Simulation summary

tetragonal Ba₂LiAgCu₂As₄ [P4̄m2, #115]
functional: HSE03
volume of the unit cell: 212.7 Å³
number of formula units Z: 1
volume per atom: 21.27 Å³

Hf3Mo3CN5 [P2/m]
functional: PET-MAD-S 1.6 (machine-learned potential)
volume of the unit cell: 131.8 Å³
number of formula units Z: 1

trigonal Zn₃In₂S₆ [P3m1, #156]
functional: r²SCAN+rVV10
volume of the unit cell (Z = 1): 234.2 Å³

hexagonal columbium carbide (NbC) [P6̄m2, #187]
functional: PET-OMat-S (machine-learned potential)
volume of the unit cell: 23.51 Å³
number of formula units Z: 1

orthorhombic calcium scandium oxide (CaSc₂O₄) [Pnma, #62]
functional: r2SCAN
volume of the unit cell: 328.4 Å³
number of atoms in the cell: 28

HfTi2O [Cmmm]
functional: PBEsol
volume of the unit cell: 113.3 Å³
number of formula units Z: 2
volume per atom: 14.17 Å³

Ca2Bi [I4/mmm]
functional: r²SCAN+rVV10
volume of the unit cell (Z = 4): 391.0 Å³
volume per atom: 32.58 Å³

Y2ReO6 [P42/mnm]
functional: r2SCAN
volume of the unit cell: 243.4 Å³
number of atoms in the cell: 18
volume per atom: 13.52 Å³

tetragonal Cu₂InGaS₄ [I4̄2m, #121]
functional: r2SCAN
volume of the unit cell: 317.4 Å³
number of formula units Z: 2

hexagonal LiF₂H [P6₃/mmc, #194]
functional: PET-MAD-S 1.6 (machine-learned potential)
volume of the unit cell: 66.64 Å³
number of formula units Z: 2
volume per atom: 8.331 Å³

tetragonal ordered Ba₀.₃₇₅Sr₀.₆₂₅ [I4/mmm, #139]
functional: AM05
remark: doubtful: it relaxed to a cell whose proportions differ from the given one's by over 8%
volume of the unit cell: 794.9 Å³
number of atoms in the cell: 16
volume per atom: 49.68 Å³

monoclinic LuPaSe₄ [P2/c, #13]
functional: r²SCAN+rVV10
volume of the unit cell (Z = 2): 351.4 Å³

monoclinic Co₄NiPt₃ [Cm, #8]
functional: PBEsol
volume of the unit cell (16 atoms): 198.4 Å³

monoclinic molybdenum(IV) selenide (MoSe₂) [C2/m, #12]
functional: LDA
volume of the unit cell (12 atoms): 236.3 Å³

α-elemental tin
functional: r2SCAN
volume of the unit cell: 283.2 Å³
number of atoms in the cell: 8
volume per atom: 35.40 Å³

monoclinic Zr₆Al₃CN₂ [C2/m, #12]
functional: AM05
volume of the unit cell: 392.8 Å³
number of formula units Z: 2